Computed values

crystal & symmetry & theory & result \\
\hline
Rh$_{2}$Cd$_{3}$AuZn$_{6}$ & I4mm & SOGGA & unit cell volume 367.5 Å³; number of atoms in the cell 24 \\
HgCN$_{2}$ & R-3m & PBEsol0 & conventional cell volume (hexagonal axes, 12 atoms) 164.4 Å³ \\
InNbO4 & P2/c & CHGNet 0.3.0 (machine-learned potential) & unit cell volume 151.8 Å³; number of atoms in the cell 12 \\
SrNa & Pm-3m & PBEsol+D3(BJ) & unit cell volume 82.68 Å³; number of formula units Z 1 \\
SbSiSe & Pnna & HSE06+D3 & unit cell volume (24 atoms) 638.6 Å³ \\
ordered Tl$_{2}$CTe$_{2.5}$Se$_{0.5}$ & C2 & r2SCAN meta-GGA & cell volume V (24 atoms) 771.9 Å³ \\
SnTa2O6 & Pnma & r2SCAN meta-GGA & unit-cell volume (Z = 4) 495.0 Å³ \\
Cd$_{3}$S$_{2}$Te & I-4m2 & Stillinger-Weber (force field) & cell volume V 331.2 Å³; number of atoms in the cell 12; volume per atom 27.60 Å³ \\